* rock-salt caesium fluoride: PET-MAD-S 1.6 (machine-learned potential) unit-cell volume 217.9 Å³, number of formula units Z 4